| crystal | space group | system | theory | remark | result | measured |
|---|---|---|---|---|---|---|
| CaN2Cl2 | C2/m | under biaxial strain of +1.6% in the (001) plane | G0W0+BSE | doubtful: the result may have an error that comes from the set-up or the analysis | binding energy of the lowest direct exciton 3.821 eV | - |
| CaY2ZrO6 | R3 | - | HSE06+BSE | - | binding energy of the lowest direct exciton 1.089 eV; energy of the lowest bright exciton 5.486 eV; refractive index at 589 nm with excitons 2.060 | - |
| C2H12F6N6Ti | C2/m | - | G0W0+BSE | - | binding energy of the lowest direct exciton 1.472 eV; refractive index at 589 nm with excitons 1.478 | - |
| ordered CaTiSn0.5Si0.5O5 | C2 | under biaxial strain of +2.25% in the (010) plane | HSE06+BSE | - | binding energy of the lowest direct exciton 0.901 eV; energy of the lowest bright exciton 3.584 eV; refractive index at 589 nm with excitons 2.209 | - |
| post-aragonite calcium carbonate | - | P = 2 GPa | HSE06+BSE | - | binding energy of the lowest direct exciton 1.774 eV; energy of the lowest bright exciton 5.762 eV; refractive index at 589 nm with excitons 1.845 | CaCO3 (calcite) at ambient pressure: refractive index = 1.658 (at 589 nm, one index of a birefringent crystal) |
| YInTa2O8 (yttrium indium tantalum oxide) | P2 | - | HSE06+BSE | - | binding energy of the lowest direct exciton 0.680 eV; reflectance at 589 nm 13.59 %; refractive index at 589 nm 2.168 | - |
| carbon disulfide | Pbcn | - | HSE06+BSE | - | binding energy of the lowest direct exciton 2.846 eV; energy of the lowest bright exciton 3.263 eV | - |
| Sr2SF2 | I4/mmm | - | HSE06+BSE | - | binding energy of the lowest direct exciton 0.668 eV; energy of the lowest bright exciton 4.072 eV; refractive index at 589 nm with excitons 2.070 | - |
| AgInC4N4 | P-43m | P = 1.5 GPa | HSE06+BSE | - | binding energy of the lowest direct exciton 1.973 eV; energy of the lowest bright exciton 3.911 eV; refractive index at 589 nm with excitons 1.674 | - |
| krypton | Im-3m | - | HSE06+BSE | - | binding energy of the lowest direct exciton 2.095 eV; energy of the lowest bright exciton 6.542 eV; refractive index at 589 nm with excitons 1.469 | Kr (solid, Fm-3m): exciton binding energy = 1.5 eV (Frenkel exciton, gap minus lowest exciton energy), refractive index = 1.367 (at 589 nm, 67 K) |
| Si2CN4 | Aea2 | ε_[100] = -1.2%, uniaxial | HSE06+BSE | - | binding energy of the lowest direct exciton 1.462 eV; refractive index at 589 nm with excitons 1.901 | - |
| BaCdS2O8 | R-3 | constrained to the BaMgS2O8 lattice | HSE06+BSE | - | binding energy of the lowest direct exciton 0.901 eV; refractive index at 589 nm with excitons 1.780 | - |
| Ba2LaTaO6 (barium lanthanum tantalum oxide) | I4/m | - | G0W0+BSE | doubtful | binding energy of the lowest direct exciton 0.618 eV; energy of the lowest bright exciton 5.219 eV; refractive index at 589 nm with excitons 2.136 | - |
| TaNO | C2/m | -2.4% biaxial strain in the (001) plane | HSE06+BSE | - | binding energy of the lowest direct exciton 0.288 eV; energy of the lowest bright exciton 3.385 eV; refractive index at 589 nm with excitons 2.719 | - |
| seleninyl fluoride | Pca21 | P = 4 GPa | G0W0+BSE | - | binding energy of the lowest direct exciton 0.987 eV; refractive index at 589 nm with excitons 1.839 | - |
| cesium bromide | P63/mmc | constrained to the CsI lattice | HSE06+BSE | - | binding energy of the lowest direct exciton 1.147 eV; energy of the lowest bright exciton 3.791 eV; refractive index at 589 nm with excitons 1.741 | unstrained CsBr (Pm-3m): refractive index = 1.66 (typical value) |
| NaRb2TlF6 | R-3 | -0.75% biaxial strain in the (0001) plane | HSE06+BSE | - | binding energy of the lowest direct exciton 2.035 eV; energy of the lowest bright exciton 4.091 eV; refractive index at 589 nm with excitons 1.603 | - |
| silver tricyanomethanide | Ima2 | under biaxial strain of +1.6% in the (010) plane | HSE06+BSE | - | binding energy of the lowest direct exciton 1.829 eV; energy of the lowest bright exciton 4.037 eV; refractive index at 589 nm with excitons 2.068 | - |
| PbB2GeO6 | R-3 | constrained to the CaB2GeO6 lattice | HSE06+BSE | - | binding energy of the lowest direct exciton 0.706 eV; energy of the lowest bright exciton 5.193 eV; refractive index at 589 nm with excitons 2.084 | - |
| TiGeO4 | I-4 | - | G0W0+BSE | - | binding energy of the lowest direct exciton 2.293 eV; energy of the lowest bright exciton 5.875 eV; onset of strong absorption (10 per μm) 5.714 eV; reflectance at 589 nm 5.953 %; refractive index at 589 nm 1.645 | - |
| CdBiSbF8 | Cm | - | HSE06+BSE | - | binding energy of the lowest direct exciton 1.136 eV; energy of the lowest bright exciton 4.689 eV; refractive index at 589 nm with excitons 1.843 | - |
| MgY2HfO6 (magnesium yttrium hafnium oxide) | R-3 | - | HSE06+BSE | - | binding energy of the lowest direct exciton 0.551 eV; energy of the lowest bright exciton 5.641 eV; refractive index at 589 nm with excitons 2.083 | - |
| chlorine monofluoride | P21/c | P = 6 GPa | HSE06+BSE | - | binding energy of the lowest direct exciton 1.751 eV | - |
| CdTiTeO6 | P312 | constrained to the MgTiTeO6 lattice | HSE06+BSE | - | binding energy of the lowest direct exciton 0.675 eV; energy of the lowest bright exciton 3.615 eV; refractive index at 589 nm with excitons 2.199 | - |